Simulation summary

Calculations on bismuth orthotantalate in #30 with DFT (r2SCAN) yield a hole polaron coupling constant (Froehlich alpha) of 3.06, a polaronic binding energy of a hole of 197 meV, an effective mass of the hole polaron of 2.9 mₑ and an average ħω_LO of 62 meV. With DFT (r2SCAN), we obtain for barium cerium oxide in #74 a hole polaron coupling constant (Froehlich alpha) of 3.23, a polaronic binding energy of a hole of 202 meV, an effective mass of the hole polaron of 3.2 mₑ and an average ħω_LO of 60 meV. With r²SCAN+rVV10 and r²SCAN, we obtain for Cs3BiO3 in P213 a hole polaron coupling constant (Froehlich alpha) of 9.41 and an average ħω_LO of 28 meV. With DFT (r2SCAN), we obtain for the lithium cerium oxide Li8CeO6 in #148 a hole polaron coupling constant (Froehlich alpha) of 5.27, a polaronic binding energy of a hole of 423 meV and an average ħω_LO of 74 meV.